Computed values

InGaTe2 (Cm) by GAM (remark: doubtful: it relaxed to a cell whose proportions differ from the given one's by over 8%) → conventional cell volume 625.6 Å³, number of formula units Z 4
Cd4MgSe5 (I-4m2) by LDA → volume of the conventional unit cell 544.3 Å³, number of formula units Z 2, volume per atom 27.22 Å³
Ir8As23N (Pm) by HSE06 → conventional cell volume (Z = 1) 595.2 Å³
Au by PBEsol → unit cell volume 67.82 Å³, number of atoms in the cell 4, volume per atom 16.96 Å³
cubic GeTiO3 by PBE → unit cell volume (5 atoms) 58.53 Å³
Ga8PAs5Sb2 (R3m) by r2SCAN → volume of the unit cell (hexagonal axes) 1148 Å³, number of formula units Z 3
InGaV2O6 (P2_1) by r²SCAN+U → cell volume V 451.6 Å³, number of formula units Z 4, volume per atom 11.29 Å³
AgAuTcCl6 (R3) by LDA → cell volume (hexagonal axes) 554.1 Å³, number of atoms in the cell 27
Li2CuAlAs2 (R3m) by PBEsol → volume of the conventional unit cell (hexagonal axes, 18 atoms) 298.5 Å³, volume per atom 16.58 Å³
KCdWNbO6 (F-43m) by PBE → unit-cell volume (Z = 4) 510.4 Å³
Sc3GaN4 (P-43m) by PBEsol → volume of the unit cell 108.2 Å³, number of atoms in the cell 8
half-Heusler ZrPtPb by LDA → unit-cell volume 258.6 Å³, number of formula units Z 4, volume per atom 21.55 Å³
Cu2SiS2Se (Imm2) by PET-OMAD-S (machine-learned potential) → unit cell volume 217.5 Å³, number of formula units Z 2
Sc5Fe4Ga (P4/mmm) by PET-OMat-S (machine-learned potential) → unit cell volume (10 atoms) 164.4 Å³
LiAg2 (P2/m) by PBEsol → unit cell volume (Z = 2) 95.01 Å³
BaClBr (P4/nmm) by BLYP → cell volume 233.0 Å³, number of atoms in the cell 6, volume per atom 38.84 Å³